Simulation summary

With HSE06+D3(BJ), we obtain for ReV2S6 (Cm, no. 8) a DOS within ~0.2 eV of EF of 0.305 states/eV per atom.

Calculations on ZnCu6 (R-3, no. 148) with BEEF-vdW yield a DOS within ~0.2 eV of EF of 0.268 states/eV per atom.

With r2SCAN, we obtain for GaCu2CaGe (I4mm, no. 107) a DOS within ~0.2 eV of EF of 0.389 states/eV per atom, a polarization-averaged intraband plasma energy of 6.139 eV, a bare in-plane plasma frequency ωp,ab of 5.628 eV, an intraband plasma energy for polarisation parallel to the c axis of 7.052 eV, a ⟨ρλ⟩ (orientational average) of 11.01 10⁻¹⁶ Ω m² and a ρλ figure of merit for basal-plane transport of 11.90 10⁻¹⁶ Ω m².

Calculations on PdPt2Co (P4/mmm, no. 123) with PBEsol yield a DOS within ~0.2 eV of EF of 1.008 states/eV per atom, a mean Fermi velocity ⟨vF⟩ of 4.047 10⁵ m/s, a spin polarisation near the Fermi level of -26.26 %, a shear modulus (VRH average) of 105.5 GPa, a Young's modulus (Voigt–Reuss–Hill average) of 277.3 GPa and an elastic stiffness c11 of 456.6 GPa.

With LDA, we obtain for BaCuAlSi2 (I-4m2) a DOS within ~0.2 eV of EF of 0.252 states/eV per atom.

With HSE06, we obtain for FeHfSi (P4/nmm, no. 129) a DOS within ~0.2 eV of EF of 0.322 states/eV per atom, a shear modulus (VRH average) of 101.0 GPa, a Young's modulus (Voigt–Reuss–Hill average) of 249.8 GPa, an elastic stiffness c11 of 310.1 GPa, an elastic stiffness c12 of 97.00 GPa and an elastic stiffness c13 of 85.88 GPa.

With HSE06, we obtain for Sc2AsSb (R-3m, no. 166) (biaxially strained by +1.5% in the (10-10) plane, cell otherwise fixed) a DOS within ~0.2 eV of EF of 0.116 states/eV per atom.

Calculations on a Ni3CoSc4(110) slab (P4/mmm, no. 123) (8.8 Å slab) with r2SCAN yield a DOS within ~0.2 eV of EF of 0.600 states/eV per atom, a spin polarisation near the Fermi level of 3.29 % and a largest single-site spin moment (m_max) of 1.425 Bohr magnetons.

With HSE06, we obtain for AlZrSc (I4mm, no. 107) a DOS within ~0.2 eV of EF of 0.517 states/eV per atom, a mean Fermi velocity ⟨vF⟩ of 4.383 10⁵ m/s, a shear modulus (VRH average) of 46.96 GPa, a Young's modulus (Voigt–Reuss–Hill average) of 119.6 GPa, an elastic stiffness c11 of 154.9 GPa and an elastic stiffness c12 of 27.32 GPa.

Calculations on Ga2Ir2ZrHfMg2 (P-4m2, no. 115) with BLYP yield a DOS within ~0.2 eV of EF of 0.443 states/eV per atom.

In experiments on Pt (Fm-3m), the plasma energy is 5.15 eV (fcc, optical). Calculations on Pt (platinum) with WC yield a DOS within ~0.2 eV of EF of 1.832 states/eV per atom, a mean Fermi velocity ⟨vF⟩ of 4.219 10⁵ m/s, a polarization-averaged intraband plasma energy of 8.754 eV and a ⟨ρλ⟩ (orientational average) of 3.486 10⁻¹⁶ Ω m².

With HSE06, we obtain for a Zn4Pt5Zr(110) slab (P4/mmm, no. 123) (4.1 Å slab) (remark: doubtful) a DOS within ~0.2 eV of EF of 0.331 states/eV per atom.

With TPSS, we obtain for V2ZrTiN4 (P3m1, no. 156) (cell parameters taken from TiNbV2N4) a DOS within ~0.2 eV of EF of 0.539 states/eV per atom.